{"formula": "TiSe3", "sg": "P21/m", "case": "at 300 K", "xc": "r2SCAN+rVV10", "a-axis lattice thermal conductivity of a single 100 nm grain [W/(m K)]": 2.3, "intragrain lattice thermal conductivity along b for a grain size of 100 nm [W/(m K)]": 5.3, "intragranular κ_lat along the c axis (grain size 100 nm) [W/(m K)]": 0.46}
{"formula": "CuIrF6", "sg": "No. 2", "case": "600 K", "xc": "r2SCAN meta-GGA", "a-axis lattice thermal conductivity of a single 100 nm grain [W/(m K)]": 2.5, "intragrain lattice thermal conductivity along b for a grain size of 100 nm [W/(m K)]": 1.5, "intragranular κ_lat along the c axis (grain size 100 nm) [W/(m K)]": 3.1}
{"formula": "Li2ZnGeO4", "sg": "No. 7", "case": "600 K", "xc": "r2SCAN meta-GGA", "a-axis lattice thermal conductivity of a single 100 nm grain [W/(m K)]": 4.7, "intragrain lattice thermal conductivity along b for a grain size of 100 nm [W/(m K)]": 3.8, "intragranular κ_lat along the c axis (grain size 100 nm) [W/(m K)]": 4.1}
{"formula": "AlCr3VS8", "sg": "No. 160", "case": "600 K", "xc": "r2SCAN meta-GGA", "a-axis lattice thermal conductivity of a single 100 nm grain [W/(m K)]": 2.6, "intragrain lattice thermal conductivity along b for a grain size of 100 nm [W/(m K)]": 2.6, "intragranular κ_lat along the c axis (grain size 100 nm) [W/(m K)]": 2.5}
{"formula": "Sr3TaP3O", "sg": "No. 62", "case": "300 K", "xc": "r2SCAN+rVV10", "a-axis lattice thermal conductivity of a single 100 nm grain [W/(m K)]": 2.6, "intragrain lattice thermal conductivity along b for a grain size of 100 nm [W/(m K)]": 2.8, "intragranular κ_lat along the c axis (grain size 100 nm) [W/(m K)]": 1.5}
{"formula": "Ca2Nb2O7", "sg": "No. 2", "case": "600 K", "xc": "r2SCAN meta-GGA", "a-axis lattice thermal conductivity of a single 100 nm grain [W/(m K)]": 1.6, "intragrain lattice thermal conductivity along b for a grain size of 100 nm [W/(m K)]": 1.4, "intragranular κ_lat along the c axis (grain size 100 nm) [W/(m K)]": 1.6}
{"formula": "CrMoF6", "sg": "No. 148", "case": "600 K", "xc": "r2SCAN+U", "a-axis lattice thermal conductivity of a single 100 nm grain [W/(m K)]": 3.9, "intragrain lattice thermal conductivity along b for a grain size of 100 nm [W/(m K)]": 3.9, "intragranular κ_lat along the c axis (grain size 100 nm) [W/(m K)]": 5.4}
{"formula": "InSbS4", "sg": "No. 74", "case": "600 K", "xc": "r2SCAN meta-GGA", "a-axis lattice thermal conductivity of a single 100 nm grain [W/(m K)]": 2.0, "intragrain lattice thermal conductivity along b for a grain size of 100 nm [W/(m K)]": 1.5, "intragranular κ_lat along the c axis (grain size 100 nm) [W/(m K)]": 1.5}
{"formula": "GeTe2", "sg": "No. 122", "case": "600 K", "xc": "r2SCAN+rVV10", "a-axis lattice thermal conductivity of a single 100 nm grain [W/(m K)]": 0.47, "intragrain lattice thermal conductivity along b for a grain size of 100 nm [W/(m K)]": 0.47, "intragranular κ_lat along the c axis (grain size 100 nm) [W/(m K)]": 0.76}
{"formula": "Cu6Fe2SnS8", "sg": "P-4m2", "case": "at 300 K", "xc": "r2SCAN meta-GGA", "a-axis lattice thermal conductivity of a single 100 nm grain [W/(m K)]": 2.0, "intragrain lattice thermal conductivity along b for a grain size of 100 nm [W/(m K)]": 2.0, "intragranular κ_lat along the c axis (grain size 100 nm) [W/(m K)]": 2.1}
{"formula": "Zr5Ge4", "sg": "No. 92", "case": "600 K", "xc": "r2SCAN meta-GGA", "remark": "metallic, and in good metals electrons carry most of the heat; the lattice part leaves out scattering by electrons, so may be too high", "a-axis lattice thermal conductivity of a single 100 nm grain [W/(m K)]": 2.1, "intragrain lattice thermal conductivity along b for a grain size of 100 nm [W/(m K)]": 2.1, "intragranular κ_lat along the c axis (grain size 100 nm) [W/(m K)]": 1.8}
{"formula": "Sr3SbBO3", "sg": "No. 194", "case": "300 K", "xc": "r2SCAN meta-GGA", "a-axis lattice thermal conductivity of a single 100 nm grain [W/(m K)]": 2.3, "intragrain lattice thermal conductivity along b for a grain size of 100 nm [W/(m K)]": 2.3, "intragranular κ_lat along the c axis (grain size 100 nm) [W/(m K)]": 2.1}
{"formula": "NaPr2OsO6", "sg": "P21/c", "case": "at 600 K", "xc": "r2SCAN meta-GGA", "a-axis lattice thermal conductivity of a single 100 nm grain [W/(m K)]": 1.7, "intragrain lattice thermal conductivity along b for a grain size of 100 nm [W/(m K)]": 1.7, "intragranular κ_lat along the c axis (grain size 100 nm) [W/(m K)]": 1.5}
{"formula": "YGaIrO6", "sg": "No. 163", "case": "600 K", "xc": "r2SCAN meta-GGA", "a-axis lattice thermal conductivity of a single 100 nm grain [W/(m K)]": 3.0, "intragrain lattice thermal conductivity along b for a grain size of 100 nm [W/(m K)]": 3.0, "intragranular κ_lat along the c axis (grain size 100 nm) [W/(m K)]": 2.4}
{"formula": "CuInSiSe4", "sg": "No. 82", "case": "300 K", "xc": "r2SCAN+rVV10", "a-axis lattice thermal conductivity of a single 100 nm grain [W/(m K)]": 2.1, "intragrain lattice thermal conductivity along b for a grain size of 100 nm [W/(m K)]": 2.1, "intragranular κ_lat along the c axis (grain size 100 nm) [W/(m K)]": 3.1}
{"formula": "BaWTeO5F2", "sg": "P21/c", "case": "at 300 K", "xc": "r2SCAN meta-GGA", "a-axis lattice thermal conductivity of a single 100 nm grain [W/(m K)]": 0.65, "intragrain lattice thermal conductivity along b for a grain size of 100 nm [W/(m K)]": 0.94, "intragranular κ_lat along the c axis (grain size 100 nm) [W/(m K)]": 1.4}
{"formula": "SrMnTeO6", "sg": "P312", "case": "at 600 K", "xc": "r2SCAN+U", "a-axis lattice thermal conductivity of a single 100 nm grain [W/(m K)]": 4.7, "intragrain lattice thermal conductivity along b for a grain size of 100 nm [W/(m K)]": 4.7, "intragranular κ_lat along the c axis (grain size 100 nm) [W/(m K)]": 2.2}
{"formula": "hexagonal elpasolite Cs2NaAlF6", "sg": "No. 166", "case": "300 K", "xc": "r2SCAN meta-GGA", "a-axis lattice thermal conductivity of a single 100 nm grain [W/(m K)]": 1.1, "intragrain lattice thermal conductivity along b for a grain size of 100 nm [W/(m K)]": 1.1, "intragranular κ_lat along the c axis (grain size 100 nm) [W/(m K)]": 0.97}
{"formula": "Ga2CrVO6", "sg": "No. 146", "case": "300 K", "xc": "r2SCAN+U", "a-axis lattice thermal conductivity of a single 100 nm grain [W/(m K)]": 5.9, "intragrain lattice thermal conductivity along b for a grain size of 100 nm [W/(m K)]": 5.9, "intragranular κ_lat along the c axis (grain size 100 nm) [W/(m K)]": 6.2}
{"formula": "Ag2BiAlS4", "sg": "No. 31", "case": "300 K", "xc": "r2SCAN meta-GGA", "a-axis lattice thermal conductivity of a single 100 nm grain [W/(m K)]": 0.85, "intragrain lattice thermal conductivity along b for a grain size of 100 nm [W/(m K)]": 0.38, "intragranular κ_lat along the c axis (grain size 100 nm) [W/(m K)]": 0.47}
{"formula": "Ag3P11", "sg": "No. 8", "case": "600 K", "xc": "r2SCAN meta-GGA", "a-axis lattice thermal conductivity of a single 100 nm grain [W/(m K)]": 0.95, "intragrain lattice thermal conductivity along b for a grain size of 100 nm [W/(m K)]": 0.75, "intragranular κ_lat along the c axis (grain size 100 nm) [W/(m K)]": 0.63}
{"formula": "MgNiF6", "sg": "R-3", "case": "at 300 K", "xc": "r2SCAN+U", "a-axis lattice thermal conductivity of a single 100 nm grain [W/(m K)]": 6.7, "intragrain lattice thermal conductivity along b for a grain size of 100 nm [W/(m K)]": 6.7, "intragranular κ_lat along the c axis (grain size 100 nm) [W/(m K)]": 8.8}
{"formula": "Ba3ScRhO6", "sg": "No. 167", "case": "600 K", "xc": "r2SCAN meta-GGA", "a-axis lattice thermal conductivity of a single 100 nm grain [W/(m K)]": 1.8, "intragrain lattice thermal conductivity along b for a grain size of 100 nm [W/(m K)]": 1.8, "intragranular κ_lat along the c axis (grain size 100 nm) [W/(m K)]": 4.1}
{"formula": "PbFeP2O7", "sg": "P21/c", "case": "at 600 K", "xc": "r2SCAN+U", "a-axis lattice thermal conductivity of a single 100 nm grain [W/(m K)]": 0.78, "intragrain lattice thermal conductivity along b for a grain size of 100 nm [W/(m K)]": 1.1, "intragranular κ_lat along the c axis (grain size 100 nm) [W/(m K)]": 0.74}